Calculated properties

| formula | space group | method | hole effective mass in the ab plane [mₑ] | mh* along c [mₑ] |
|---|---|---|---|---|
| Zr2RuPdBi2 | I-42d | r2SCAN | 0.59 | 0.58 |